Simulation summary

ScRuPdGa [F4̄3m] by r2SCAN meta-GGA -> ε″ (interband, 3 eV) 14, ε″ (interband, 5 eV) 12